DFT results

## MgCdTe$_{2}$ in R3m
BEEF-vdW results
volume of the unit cell (hexagonal axes, 12 atoms): 432.4 Å³

## CsCuS$_{6}$ in P$\bar{1}$
DFT-PBE results
conventional cell volume (32 atoms): 933.8 Å³